Simulation summary

Crystal & Space group & Method & Result \\
\hline
TaNbC₂ & P6̄m2, #187 & MACE-MPA-0 (machine-learned potential) & volume of the conventional unit cell 52.24 Å³; number of formula units Z 1 \\
orthorhombic calcium silicon nitride & - & r²SCAN & unit cell volume (Z = 16) 771.8 Å³; volume per atom 12.06 Å³ \\
PdAsS & Pbcn, #60 & HSE06+D3 & volume of the conventional unit cell (Z = 8) 450.5 Å³; volume per atom 18.77 Å³ \\
Hf₂TiGeC₄ & P3m1, #156 & PBEsol & cell volume 112.4 Å³; number of formula units Z 1 \\
LiNiSiO4 & Pnma & r²SCAN+U & volume of the unit cell 261.5 Å³; number of formula units Z 4 \\
Ga₅AlAs₆ & Cm, #8 & GFN1-xTB (tight binding) & cell volume 566.9 Å³; number of formula units Z 2 \\
2H-silicon & - & PBE & unit-cell volume (4 atoms) 81.51 Å³ \\
In₄Al₃P₆Sb & Cm, #8 & HSE06 & cell volume 683.5 Å³; number of formula units Z 2 \\
TiTaSi₄ & F222, #22 & PET-OMat-S (machine-learned potential) & cell volume 346.8 Å³; number of formula units Z 4 \\
Nb₃Al₅ & Pmmm, #47 & PBEsol & unit-cell volume (Z = 1) 128.4 Å³ \\
YCuSe₂ & R3̄m, #166 & HSE06 & unit cell volume (hexagonal axes, Z = 3) 351.3 Å³ \\
rhombohedral bismuth telluride & R3̄m, #166 & r²SCAN+D4 & unit-cell volume (hexagonal axes) 529.4 Å³; number of atoms in the cell 15 \\
Zn3STe2 & P3m1 & HSE06 & cell volume (Z = 2) 310.4 Å³ \\
NaTi₂O₄ & Imma, #74 & r²SCAN & cell volume V 315.3 Å³; number of atoms in the cell 28 \\
VCo₅Pt₂ & Amm2, #38 & r²SCAN & unit-cell volume 195.8 Å³; number of atoms in the cell 16 \\
Ag₄TeS₅ & I4/m, #87 & r²SCAN+rVV10 & unit-cell volume (20 atoms) 381.8 Å³ \\
Tl₂Na₂TiTe₄ & C222, #21 & PBEsol & cell volume V 720.7 Å³; number of atoms in the cell 18 \\
K₃CuO₂ & Ibam, #72 & SevenNet-l3i5 (machine-learned potential) & unit cell volume (24 atoms) 498.1 Å³; volume per atom 20.75 Å³ \\
Ta₄AlC₃ & P6₃/mmc, #194 & vdW-DF3-opt2 & conventional cell volume 203.2 Å³; number of formula units Z 2; volume per atom 12.70 Å³ \\
InAlO₃ & C2/m, #12 & SevenNet-0 (machine-learned potential) & unit-cell volume (Z = 4) 227.0 Å³ \\
Ba₆PtI₁₀ & P1̄, #2 & r²SCAN+rVV10 & cell volume 786.8 Å³; number of formula units Z 1 \\
RbNbO₂Br₂ & Amm2, #38 & r²SCAN & unit-cell volume (Z = 2) 288.6 Å³ \\
Li₂PtH₆ (lithium hexahydridoplatinate(IV)) & Fm3̄m, #225 & r²SCAN & unit cell volume 295.4 Å³; number of formula units Z 4 \\
Mg3HgZn2Te6 & P3m1 & LDA & unit cell volume (12 atoms) 369.7 Å³ \\